tetragonal Ga4ZnPt3Sr2 in P-4m2 by r2SCAN meta-GGA -> real part ε1 of the complex permittivity for 633 nm light -9.6, imaginary part of the dielectric function at 633 nm 15